Computed values

With LDA, we obtain for Na2TiTeO6 (R-3, rhombohedral) (remark: doubtful: it includes the strain energy of another functional's geometry) a ΔEf of -2.28 eV atom⁻¹.